{"formula": "Rh2Ag2Cu10TaAl", "sg": "Fmm2", "xc": "DFT (PBEsol)", "volume of the conventional unit cell (Z = 4) [Å³]": 832.2, "volume per atom [Å³]": 13.00}
{"formula": "LaAu2Li2", "sg": "I4/mmm", "xc": "GAM", "cell volume [Å³]": 231.7, "number of formula units Z": 2}
{"formula": "NiCuAl2", "sg": "P-6m2", "xc": "EAM (force field)", "remark": "doubtful: it relaxed to a cell whose proportions differ from the given one's by over 8%", "unit cell volume [Å³]": 56.21, "number of formula units Z": 1}
{"formula": "Sr3Ag4Sn4", "sg": "Immm", "xc": "r2SCAN+rVV10", "volume of the conventional unit cell (22 atoms) [Å³]": 599.1}